DFT results

## gallium aluminum phosphide GaAlP2 (#160), phosphorus-on-gallium antisite
r²SCAN with HSE06 band edges results
unpaired electrons (charge +2): 0.00
unpaired electrons (charge +1): 1
unpaired electrons (charge 0): 0.00
unpaired electrons (charge -1): 1

## cadmium zinc telluride CdZnTe2 (#160), cadmium self-interstitial
r²SCAN+rVV10 with HSE06 band edges results
remark: further charges may be stable
unpaired electrons (charge +2): 0.00
unpaired electrons (charge +1): 1
unpaired electrons (charge 0): 0.00

## YSeO3F (#11), nitrogen substitutional on oxygen, site 2e at 0.08 0.25 0.48
r²SCAN with HSE06 band edges results
unpaired electrons (charge +1): 0.00
unpaired electrons (charge 0): 1
unpaired electrons (charge -1): 0.00

## alpha-FeP4 (P21/c), N on P's site, site 4e at 0.35 0.11 0.15
r²SCAN with HSE06 band edges results
unpaired electrons (charge +1): 1
unpaired electrons (charge 0): 0.00
unpaired electrons (charge -1): 1

## ScLi2IO6 (#146), oxygen vacancy, site 9b at 0.05 0.68 0.29
r²SCAN with HSE06 band edges results
remark: further charges may be stable
unpaired electrons (charge +2): 0.00
unpaired electrons (charge +1): 1
unpaired electrons (charge 0): 0.00

## Ag2PO3F (C2/c), F vacancy
r²SCAN with HSE06 band edges results
unpaired electrons (charge +1): 0.00
unpaired electrons (charge 0): 1
unpaired electrons (charge -1): 0.00

## PdGeS3 (C2/m), Cl on S's site, site 4i at 0.13 0 0.97
r²SCAN+rVV10 with HSE06 band edges results
unpaired electrons (charge +1): 0.00
unpaired electrons (charge 0): 1
unpaired electrons (charge -1): 0.00

## copper hafnium selenide Cu2HfSe3 (#12), hafnium-on-copper antisite, site 4i at 0.04 0 0.16
r²SCAN with HSE06 band edges results
remark: further charges may be stable
unpaired electrons (charge +3): 0.00
unpaired electrons (charge +2): 1
unpaired electrons (charge +1): 2

## β-Ga2Se3 (Cc), Ce on Ga's site, site 4a at 0.03 0.25 0.5
r²SCAN with HSE06 band edges results
unpaired electrons (charge +1): 0.00
unpaired electrons (charge 0): 1

## MgSrSbF (#129), cobalt substitutional on magnesium
r²SCAN with HSE06 band edges results
remark: further charges may be stable
unpaired electrons (charge 0): 3
unpaired electrons (charge -1): 2

## GeAs2O4 (P21/c), Ga on Ge's site
r²SCAN with HSE06 band edges results
unpaired electrons (charge +1): 0.00
unpaired electrons (charge 0): 1
unpaired electrons (charge -1): 0.00

## LN-type TiZnO3, nitrogen substitutional on oxygen
r²SCAN with HSE06 band edges results
unpaired electrons (charge +3): 2
unpaired electrons (charge +1): 0.00
unpaired electrons (charge 0): 1
unpaired electrons (charge -1): 0.00

## BaGaBO3F2 (#176), boron vacancy
r²SCAN with HSE06 band edges results
remark: further charges may be stable
unpaired electrons (charge +2): 1
unpaired electrons (charge +1): 0.00
unpaired electrons (charge -1): 0.00
unpaired electrons (charge -3): 0.00

## magnesium zinc tin arsenide MgZnSn2As4 (#82), magnesium vacancy
r²SCAN+rVV10 with HSE06 band edges results
remark: further charges may be stable
unpaired electrons (charge +1): 1
unpaired electrons (charge -2): 0.00

## KNb3O8 (Cmcm), interstitial K
r²SCAN with HSE06 band edges results
remark: further charges may be stable
unpaired electrons (charge +1): 0.00
unpaired electrons (charge 0): 1

## MgSO4 (Cmcm), Zn on Mg's site
r²SCAN with HSE06 band edges results
unpaired electrons (charge 0): 0.00
unpaired electrons (charge -1): 1
unpaired electrons (charge -2): 0.00

## LiMg4Os2H13 (P63/mmc), Sc on Mg's site, site 4f at 1/3 2/3 0.55
r²SCAN with HSE06 band edges results
remark: further charges may be stable
unpaired electrons (charge +1): 0.00
unpaired electrons (charge 0): 1

## rubidium strontium thorium sulfide Rb2SrThS4 (#10), strontium vacancy
r²SCAN+rVV10 with HSE06 band edges results
remark: further charges may be stable
unpaired electrons (charge +3): 1
unpaired electrons (charge +2): 0.00
unpaired electrons (charge -1): 1
unpaired electrons (charge -2): 0.00

## Li8N2Se (#109), lithium vacancy, site 4a at 0 0 0.42
r²SCAN with HSE06 band edges results
remark: further charges may be stable
unpaired electrons (charge 0): 1
unpaired electrons (charge -1): 0.00

## In2Cu2TeS3 (#5), copper-on-indium antisite
r²SCAN with HSE06 band edges results
remark: further charges may be stable
unpaired electrons (charge -1): 1
unpaired electrons (charge -2): 0.00

## MnP4 (Cc), As on P's site, site 4a at 0.2 0.25 0.44
r²SCAN with HSE06 band edges results
unpaired electrons (charge 0): 0.00
unpaired electrons (charge -1): 1

## Sr6CaHfB6O18 (#148), beryllium substitutional on boron
r²SCAN with HSE06 band edges results
unpaired electrons (charge +1): 0.00
unpaired electrons (charge 0): 1
unpaired electrons (charge -1): 0.00

## strontium calcium phosphide Sr2CaP2 (#72), strontium self-interstitial
r²SCAN+rVV10 with HSE06 band edges results
remark: further charges may be stable
unpaired electrons (charge +2): 0.00
unpaired electrons (charge 0): 2

## hexagonal Y2O2S, sulfur vacancy
r²SCAN with HSE06 band edges results
remark: further charges may be stable
unpaired electrons (charge +2): 0.00
unpaired electrons (charge +1): 1
unpaired electrons (charge 0): 0.00

## potassium beryllium phosphide K4BeP2 (#166), gallium substitutional on beryllium
r²SCAN+rVV10 with HSE06 band edges results
remark: further charges may be stable
unpaired electrons (charge +1): 0.00
unpaired electrons (charge 0): 1

## K2Zn(H2P2O7)2·2H2O (#2), barium substitutional on potassium
r²SCAN with HSE06 band edges results
unpaired electrons (charge +1): 0.00
unpaired electrons (charge 0): 1
unpaired electrons (charge -1): 0.00

## potassium lithium aluminum phosphide K2LiAlP2 (#72), phosphorus vacancy
r²SCAN with HSE06 band edges results
unpaired electrons (charge +2): 1
unpaired electrons (charge +1): 0.00
unpaired electrons (charge 0): 1
unpaired electrons (charge -1): 2

## La4SiO8 (#62), oxygen vacancy, site 8d at 0.0 0.51 0.26
r²SCAN with HSE06 band edges results
unpaired electrons (charge +2): 0.00
unpaired electrons (charge +1): 1

## Ba3SiO5 (I4/mcm), V on Si's site
r²SCAN with HSE06 band edges results
unpaired electrons (charge +1): 0.00
unpaired electrons (charge 0): 1
unpaired electrons (charge -1): 2
unpaired electrons (charge -2): 3

## dysprosium oxide Dy2O3 (#206), oxygen self-interstitial
r²SCAN with HSE06 band edges results
unpaired electrons (charge +1): 1
unpaired electrons (charge 0): 0.00
unpaired electrons (charge -2): 0.00

## Rb2In2Te6O16 (#2), antimony substitutional on tellurium, site 2i at 0.22 0.51 0.92
r²SCAN with HSE06 band edges results
unpaired electrons (charge +1): 0.00
unpaired electrons (charge 0): 1
unpaired electrons (charge -1): 0.00

## BaPdS2O8 (#12), barium vacancy
r²SCAN with HSE06 band edges results
remark: further charges may be stable
unpaired electrons (charge -1): 1
unpaired electrons (charge -2): 0.00